First-principles data

Task: estimate the r²SCAN+rVV10 result for TiAsSe4 in C2/m.
Answer: Vzz at the Ti nucleus -1.55 ×10²¹ V/m², electric field gradient asymmetry η at the titanium nucleus 0.49, magnitude of e²qQ/h at the Ti site 9.24 MHz, highest Ti NQR frequency 1.93 MHz, Vzz at the As nucleus 3.69 ×10²¹ V/m² and electric field gradient asymmetry η at the arsenic nucleus 0.43

Task: estimate the r²SCAN result for YBO2Se in Cmc2_1.
Answer: stiffness coefficient c11 127 GPa, stiffness coefficient c12 24.3 GPa, stiffness coefficient c13 23.1 GPa, stiffness coefficient c22 73.3 GPa, stiffness coefficient c23 31.1 GPa and stiffness coefficient c33 189 GPa

Q: What does r²SCAN+rVV10 give for C3HBN in P-3m1?
A: The cell volume per atom is 7.0 Å^3/atom.

Q: What does HSE06 give for Sn-site Tl in La5Sn2O12 in C2/m (1 of 4 replaced) (remark: doubtful: it includes the strain energy of another functional's geometry)?
A: The substitutional energy is 5.63 eV.

Task: estimate the r²SCAN result for Tc2Al in I4/mmm (remark: metallic, and in good metals electrons carry most of the heat).
Answer: Pugh's ratio B/G 1.84, longitudinal wave velocity 6.90 km s⁻¹, vt 3.87 km s⁻¹, vm 4.31 km s⁻¹, θD 534 K and amorphous limit of the lattice thermal conductivity 1.4 W/m-K

Q: What does r²SCAN give for Sc2Fe3Si in P6_3/mmc?
A: The smallest iron–iron separation d_min is 2.44 Å, the Fe–Si nearest-neighbor distance is 2.49 Å and the Sc–Fe nearest-neighbor distance is 2.87 Å.

Q: What does r²SCAN give for Ba2CaPd2 in Immm?
A: The mean Bader atomic volume of barium is 33.0 Å³, the mean Bader atomic volume of calcium is 19.7 Å³ and the mean Bader atomic volume of palladium is 38.8 Å³.

Q: What does r²SCAN give for LaPtF7 in P21/c?
A: The shear modulus is 22.6 GPa, the tensile modulus is 57.2 GPa, the Poisson ratio (ν) is 0.27, the mass density is 5.46 g cm⁻³, the hydrostatic bulk modulus is 37.5 GPa and the Ranganathan–Ostoja-Starzewski anisotropy index is 3.8.

Task: estimate the rVV10 result for a Li2Ba2ZrS5(010) slab in C2/m (8.0 Å thick).
Answer: surface EA 2.88 eV

Task: estimate the r²SCAN result for Pd2Ag in I4/mmm.
Answer: mean Bader atomic volume of palladium 15.7 Å³ and mean Bader atomic volume of silver 15.4 Å³

Q: What does r²SCAN give for Nb3V8W in P3m1?
A: The bulk modulus is 208 GPa.

Task: estimate the r²SCAN result for Ba4PdSi3 in Pmm2.
Answer: mean Bader charge on barium atoms 1.12 e, mean Bader charge on palladium atoms -1.36 e and mean Bader charge on silicon atoms -1.05 e

Q: What does r²SCAN+rVV10 with HSE06 band edges give for a MgPd(110) (Pm-3m) contact to silicon nitride (10-10) (P31c) (remark: this method failed a lab check: a barrier's change between two metals on one substrate)?
A: The electron injection barrier is 4.72 eV and the hole injection barrier is 1.42 eV.

Task: estimate the MACE-MPA-0 (machine-learned potential) result for Li3VSe2Te2 in Cmm2.
Answer: bulk modulus 11 GPa

Q: What does r²SCAN+rVV10 with HSE06 band edges give for S-site N in Si2SeS3 in Cm (2a (0.62, 0, 0.32)) (remark: further charges may be stable)?
A: The 0–0 transition energy for electron capture starting from charge state 0 is 1.87 eV, the relaxation energy for electron capture in charge state 0 is 0.73 eV, the average phonon energy ⟨ħω⟩ for electron trapping at a defect of charge 0 is 53 meV, the HR factor S, lower limit (e⁻ capture, charge state 0) is 13.9, the classical barrier for nonradiative electron capture in the 0 charge state is 0.44 eV and the photoluminescence peak energy for radiative recombination of a conduction-band electron with the defect in charge state 0 is 1.14 eV.

Task: estimate the r²SCAN result for CsGa2P5O16 in Pc.
Answer: electron density-of-states effective mass 0.52 m0, conduction-band effective DOS at 300 K 9.4e+18 per cm³, energy of the next conduction band above the lowest one 1.13 eV, effective hole mass 12 m0, mh* (DOS) 8.5 m0 and effective DOS Nv (T = 300 K) 6.2e+20 per cm³

Task: estimate the r²SCAN result for Ti4IrAg in P4/mmm.
Answer: shear modulus 73.3 GPa, tensile modulus 189 GPa, Poisson ratio (ν) 0.29, mass density 8.35 g cm⁻³, hydrostatic bulk modulus 146 GPa and Ranganathan–Ostoja-Starzewski anisotropy index 0.74

Task: estimate the r²SCAN result for CePaCo2P2 in P-3m1.
Answer: net magnetization 0.00 μB per atom

Task: estimate the r²SCAN result for Mg8AgAu2 in C2/m.
Answer: CIELAB lightness 93, colour parameter a* 0.00, yellowness (b*) 1 and chroma (C*ab) 1

Task: estimate the r²SCAN result for Cu2O(SeO4) in C2/m.
Answer: shear modulus 17.4 GPa, tensile modulus 48.6 GPa, Poisson ratio (ν) 0.40, mass density 4.70 g cm⁻³, hydrostatic bulk modulus 66.0 GPa and Ranganathan–Ostoja-Starzewski anisotropy index 46

Task: estimate the r²SCAN result for MnTiN2 in I41/amd.
Answer: Mn 3d partial density of states at the Fermi level per eV per Mn atom 0.39, Ti 3d partial density of states at the Fermi level per eV per Ti atom 0.48 and N 2p partial density of states at the Fermi level per eV per N atom 0.13

Task: estimate the r²SCAN+rVV10 result for HgS2O6F2 in P-3.
Answer: Vzz at the S nucleus 8.74 ×10²¹ V/m², electric field gradient asymmetry η at the sulfur nucleus 0.00, magnitude of e²qQ/h at the S site 14.7 MHz, highest S NQR frequency 7.33 MHz, Vzz at the O nucleus 13.3 ×10²¹ V/m² and electric field gradient asymmetry η at the oxygen nucleus 0.22

Q: What does CHGNet 0.3.0 (machine-learned potential) give for Cd3SeTe2 in P-3m1?
A: The cell volume per atom is 27.2 Å^3/atom.

Q: What does HSE06 give for BaCa2VF8 in P2/m?
A: The calculated Eg (direct) is 3.65 eV.

Task: estimate the r²SCAN result for Ho5YN6 in C2/m (remark: 4f levels left out).
Answer: energy above the hull (EAH) 2 meV per atom and mass density 9.63 g cm⁻³

Q: What does r²SCAN give for Zr5Ir2 in C2/c?
A: The Zr–Ir nearest-neighbor distance is 2.65 Å.

Q: What does PBEsol+U give for Yb2O2S in P-3m1?
A: The electronic dielectric constant is 5.94, the ε_ion is 8.43, the refr. index is 2.44, the optical anisotropy Δn is 0.044, the normal-incidence reflectance below the band gap is 0.175 and the αel is 11.3 Å³ per formula unit.

Q: What does r²SCAN+SOC give for GaAlSe3 in Cc?
A: The SOC-induced valence-band spin splitting is 9 meV, the spin-splitting parameter α of the valence band is 0.21 eV Å and the conduction-band spin splitting is 4 meV.

Task: estimate the r²SCAN result for NiIrZn in C2/m.
Answer: interband ε2 at 3 eV 14 and interband ε2 at 5 eV 6.5

Q: What does r²SCAN+U give for Nd2CuGe2O8 in Cm?
A: The Curie-Weiss temperature ΘCW (4f moments not included) is -9.8 K.

Q: What does r²SCAN give for ZnInAsS in R3m?
A: The heat of formation is -0.57 eV/atom.

Task: estimate the r²SCAN+rVV10 result for amorphous Ga29Ge29In29Zn13 oxide (remark: a learned potential made the glass).
Answer: harmonic cV at 100 K 0.195 J g⁻¹ K⁻¹, harmonic cV at 150 K 0.284 J g⁻¹ K⁻¹, harmonic cV at 200 K 0.352 J g⁻¹ K⁻¹, harmonic cV at 250 K 0.405 J g⁻¹ K⁻¹, harmonic cV at 300 K 0.444 J g⁻¹ K⁻¹ and harmonic cV at 400 K 0.496 J g⁻¹ K⁻¹